{"formula": "CaHgO2", "sg": "P63/mmc", "xc": "vdW-DF2", "volume [Å³ per atom]": 18.7}
{"formula": "Sr2NiCuAs2", "sg": "P-6m2", "xc": "r2SCAN+rVV10", "volume [Å³ per atom]": 21.6}